Q: What does r2SCAN give for FrCuO2 (#63)?
A: The unit cell volume (16 atoms) is 367.4 Å³.

Task: estimate the PET-OMAD-S (machine-learned potential) result for NaAuO2 (C2/m).
Answer: cell volume 107.2 Å³ and number of atoms in the cell 8

Q: What does SevenNet-0 (machine-learned potential) give for Ba2SO (P4/mmm)?
A: The unit-cell volume (4 atoms) is 112.8 Å³.

Task: estimate the SevenNet-l3i5 (machine-learned potential) result for W2CrMn (#225).
Answer: conventional cell volume (Z = 4) 212.6 Å³ and volume per atom 13.28 Å³